Computed values

Formula; Symmetry; Functional; Result
Ga₂GeSe; No. 122; Boltzmann equation in the hybrid HSE06; "off-diagonal fraction κ_OD/κ_L at 300 K from phonon Boltzmann transport at the HSE06 level 2.09 %; HSE06 Boltzmann-transport lattice thermal conductivity anisotropy (highest/lowest direction) at 300 K 1.02; lattice thermal conductivity along the least conductive direction at 300 K (BTE, HSE06) 8.99 W/m·K; average phonon linewidth-to-frequency ratio at 300 K from the Boltzmann transport equation with HSE06 1.26 %; mean phonon thermal conductivity at 300 K from Boltzmann transport with the HSE06 hybrid functional 9.11 W/m·K; κ_l,avg (HSE06, T = 300 K, grain size 20 nm) 2.57 W/m·K"
Fe₂O₅Te; No. 14; Boltzmann equation in the hybrid HSE06; "off-diagonal fraction κ_OD/κ_L at 300 K from phonon Boltzmann transport at the HSE06 level 13.76 %; average phonon linewidth-to-frequency ratio at 300 K from the Boltzmann transport equation with HSE06 2.58 %"
ZnCu₈Pb₃O₈; No. 5; Boltzmann equation in the hybrid HSE06; "off-diagonal fraction κ_OD/κ_L at 300 K from phonon Boltzmann transport at the HSE06 level 9.58 %; HSE06 Boltzmann-transport lattice thermal conductivity anisotropy (highest/lowest direction) at 300 K 1.35; lattice thermal conductivity along the least conductive direction at 300 K (BTE, HSE06) 2.26 W/m·K; average phonon linewidth-to-frequency ratio at 300 K from the Boltzmann transport equation with HSE06 2.11 %; κ_l,avg (HSE06, T = 300 K) 2.64 W/m·K"